First-principles data

When CoSc$_9$Ga$_2$Ta$_3$Nb$_9$O$_{48}$ (space group P2, No. 3) is calculated with r2SCAN, the magnetic moment is 0.00 μB per formula unit.
We ran HSE06 on Ca$_2$LaFe$_2$GaO$_8$ (space group Pmc2$_1$, No. 26) and found that its magnetic moment per formula unit is 0.00 μB.